Calculated properties

We ran r²SCAN with spin–orbit coupling on negative charge carriers (e⁻) in HfCuKS3 [Cmcm] (remark: The undoped crystal's own electrons and holes change the coefficient by 10 μV/K or more up to 10¹⁸ per cm³ at 900 K, and the second set's often at heavier doping and lower temperature too. Those values hang on the gap, and on giving electrons and holes the same relaxation time. r2SCAN usually makes a gap too narrow. HSE06 gives these bands a gap of 1.64 eV) and found that its maximum PF/τ at 300 K is 20 ×10¹⁰ W/(m K² s), its maximum PF/τ at 600 K is 42 ×10¹⁰ W/(m K² s) and its maximum PF/τ at 900 K is 55 ×10¹⁰ W/(m K² s).
When p-type transport in Ho2O2Se [P-3m1] is calculated with HSE06, the maximum PF/τ at 300 K is 15 ×10¹⁰ W/(m K² s), the maximum PF/τ at 600 K is 32 ×10¹⁰ W/(m K² s) and the maximum PF/τ at 900 K is 47 ×10¹⁰ W/(m K² s).
We ran HSE06 with spin–orbit coupling on electrons in CaZnAsF [P4/nmm] and found that its maximum PF/τ at 300 K is 12 ×10¹⁰ W/(m K² s), its maximum PF/τ at 600 K is 36 ×10¹⁰ W/(m K² s) and its maximum PF/τ at 900 K is 67 ×10¹⁰ W/(m K² s).
When negative charge carriers (e⁻) in CsK2HoP2O8 [P-3m1] is calculated with HSE06, the peak thermoelectric power factor per relaxation time at 300 K for a thermopower magnitude of 100 μV/K or more is 2.8 ×10¹⁰ W/(m K² s), the peak thermoelectric power factor per relaxation time at 600 K for a thermopower magnitude of 100 μV/K or more is 7.9 ×10¹⁰ W/(m K² s) and the peak thermoelectric power factor per relaxation time at 900 K for a thermopower magnitude of 100 μV/K or more is 19 ×10¹⁰ W/(m K² s).
When holes in Cs2UO2Br4 [P21/c] is calculated with r²SCAN with spin–orbit coupling (remark: The holes are so heavy that they may hop rather than move in bands, which the calculation assumes), the maximum PF/τ at 300 K is 2.4 ×10¹⁰ W/(m K² s).
We ran HSE06 with spin–orbit coupling on holes in Ag2Ga2TeSe3 [C2] and found that its peak thermoelectric power factor per relaxation time at 300 K for a thermopower magnitude of 100 μV/K or more is 4.9 ×10¹⁰ W/(m K² s).
When electrons in Ba3MgTa2O9 [P-3m1] is calculated with r²SCAN with spin–orbit coupling, the maximum PF/τ at 300 K is 12 ×10¹⁰ W/(m K² s), the maximum PF/τ at 600 K is 34 ×10¹⁰ W/(m K² s) and the maximum PF/τ at 900 K is 53 ×10¹⁰ W/(m K² s).
We ran HSE06 with spin–orbit coupling on p-type transport in AlScSr2O5 [Ima2] and found that its maximum PF/τ at 300 K is 13 ×10¹⁰ W/(m K² s), its maximum PF/τ at 600 K is 30 ×10¹⁰ W/(m K² s) and its maximum PF/τ at 900 K is 41 ×10¹⁰ W/(m K² s).
We ran HSE06 with spin–orbit coupling on p-type transport in Ga2Mg2Se2S3 [P-3m1] and found that its maximum PF/τ at 300 K is 9.6 ×10¹⁰ W/(m K² s), its maximum PF/τ at 600 K is 19 ×10¹⁰ W/(m K² s) and its maximum PF/τ at 900 K is 30 ×10¹⁰ W/(m K² s).
We ran HSE06 with spin–orbit coupling on negative charge carriers (e⁻) in RuTaP [Pnma] and found that its maximum PF/τ at 300 K is 0.099 ×10¹⁰ W/(m K² s), its maximum PF/τ at 600 K is 0.32 ×10¹⁰ W/(m K² s) and its maximum PF/τ at 900 K is 0.65 ×10¹⁰ W/(m K² s).
When negative charge carriers (e⁻) in Ag2Ba3S4 [C2/m] is calculated with r²SCAN with spin–orbit coupling, the maximum PF/τ at 300 K is 7.4 ×10¹⁰ W/(m K² s), the maximum PF/τ at 600 K is 18 ×10¹⁰ W/(m K² s) and the maximum PF/τ at 900 K is 28 ×10¹⁰ W/(m K² s).
When p-type transport in Nb6SrO16 [Amm2] is calculated with HSE06 with spin–orbit coupling, the maximum PF/τ at 300 K is 7.8 ×10¹⁰ W/(m K² s), the maximum PF/τ at 600 K is 16 ×10¹⁰ W/(m K² s) and the maximum PF/τ at 900 K is 27 ×10¹⁰ W/(m K² s).